{"compound": "SnZnS2", "system": "sheet, two layers, turned 180°, S over S", "method": "TASK", "density of states within about 0.2 eV of the Fermi level [states/eV per atom]": 0.219}
{"compound": "CaMg2In2", "space_group": "I4/mmm", "method": "DFT (r2SCAN)", "width of hyperbolic range [eV]": 0.07, "mean interband ε2 from 800 to 2500 nm": 19}
{"compound": "KScTeSe", "space_group": "R3m", "method": "r²SCAN+SOC", "valence spin splitting [meV]": 0.00, "conduction spin splitting [meV]": 0.00}
{"compound": "Zr2CO", "space_group": "C2/c", "system": "(24-1) surface, ending in Zr2CO over Zr2CO", "method": "DFT (r2SCAN)", "work function [eV]": 2.29}
{"compound": "ScTiSb", "space_group": "P4/nmm", "system": "ion: Ti, by: vacancy, directions: 1", "method": "a learned potential (on structures that it relaxed and DFT didn't)", "migration barrier for Ti by vacancies along the easiest path, by a learned potential [eV]": 1.05}
{"compound": "amorphous Si85Ba15 oxynitride with 52% N", "method": "r²SCAN+rVV10", "remark": "a learned potential made the glass", "density [g/cm³]": 3.18}
{"compound": "IrSbS4", "space_group": "C2/m", "method": "r²SCAN+rVV10", "elastic constant (C11) [GPa]": 45.2, "elastic constant (C12) [GPa]": 16.7, "elastic constant (C13) [GPa]": 41.2, "elastic constant (C22) [GPa]": 186, "elastic constant (C23) [GPa]": 43.1, "elastic constant (C33) [GPa]": 126}
{"compound": "Cd₄Te₃S(100) slab", "space_group": "Pmn2₁", "system": "terminated by Cd over 2 Te, from the bulk band edges", "method": "hybrid DFT (HSE06)", "surface ionization energy [eV]": 5.85}